LDA predicts that TaNbGe (P3m1) has a volume of the conventional unit cell of 52.04 Å³, a number of formula units Z of 1 and a volume per atom of 17.35 Å³. PET-OMAD-S (machine-learned potential) gives Lu3Ru2Al (P4/mmm) a volume of the unit cell (6 atoms) of 113.9 Å³. GFN1-xTB (tight binding) gives Ag8Pb (I4/mmm) a unit cell volume of 347.7 Å³ and a number of atoms in the cell of 18. LDA gives Li3P (P6/mmm) a volume of the conventional unit cell (4 atoms) of 76.77 Å³ and a volume per atom of 19.19 Å³. vdW-DF-cx gives Sn2PbCdSe4 (Cmmm) a volume of the conventional unit cell of 425.3 Å³, a number of formula units Z of 2 and a volume per atom of 26.58 Å³. r²SCAN+rVV10 predicts that Ba2NiRhSi2 (P-4m2) has a conventional cell volume of 161.2 Å³ and a number of atoms in the cell of 6. r²SCAN predicts that LiGdMgN2 (P3m1) has a cell volume V (5 atoms) of 61.75 Å³ and a volume per atom of 12.35 Å³. r²SCAN predicts that NeVOF2 (P4mm) has a unit-cell volume of 57.25 Å³ and a number of atoms in the cell of 5. r²SCAN predicts that In (Pm-3m) has a unit cell volume (1 atom) of 27.93 Å³. GGA-PBEsol gives Mg2Sc3TiC2Sn2 (Fmmm) a unit cell volume (40 atoms) of 681.8 Å³. vdW-DF predicts that Li2Zn2AlSb (R3m) has a unit cell volume (hexagonal axes) of 366.6 Å³ and a number of atoms in the cell of 18. r²SCAN+rVV10 gives Cs2NaPS4 (C2) a volume of the conventional unit cell of 508.6 Å³ and a number of formula units Z of 2. r²SCAN predicts that NaHfIr4AlSi2 (P4/mmm) has a unit cell volume of 144.1 Å³ and a number of atoms in the cell of 9. PET-OMat-S (machine-learned potential) gives MgY2O4 (I4/mmm) a volume of the conventional unit cell (Z = 2) of 171.1 Å³ and a volume per atom of 12.22 Å³. B3PW91 predicts that Cd3ZnSTeSe2 (Amm2) has a volume of the unit cell (16 atoms) of 451.2 Å³. PET-MAD-S 1.6 (machine-learned potential) gives Zr4Zn3AgIn4 (Imm2) a unit cell volume (Z = 2) of 473.9 Å³. r²SCAN+rVV10 gives Ba2PtCuP2 (P-6m2) a volume of the unit cell of 140.8 Å³, a number of atoms in the cell of 6 and a volume per atom of 23.47 Å³. PET-MAD-S 1.6 (machine-learned potential) predicts that Nb2TaGeO8 (Pmm2) has a unit-cell volume of 129.2 Å³, a number of atoms in the cell of 12 and a volume per atom of 10.77 Å³. r²SCAN predicts that SrCu3O3 (Amm2) has a volume of the conventional unit cell of 218.8 Å³ and a number of formula units Z of 2. r²SCAN predicts that K2LiAlH6 (Fm-3m) has a cell volume of 470.1 Å³ and a number of formula units Z of 4. GGA-PBE predicts that Lu2TaNbO8 (P2) has a unit cell volume of 145.8 Å³, a number of formula units Z of 1 and a volume per atom of 12.15 Å³. GGA-PBEsol predicts that CuPt-ordered Ga2PAs has a cell volume (hexagonal axes) of 256.1 Å³ and a number of atoms in the cell of 12. r²SCAN gives CaLuYO4 (Pnma) a volume of the conventional unit cell (28 atoms) of 378.0 Å³. HSE06 predicts that Y10ZnIn (I4/mmm) has a cell volume V of 745.7 Å³ and a number of atoms in the cell of 24.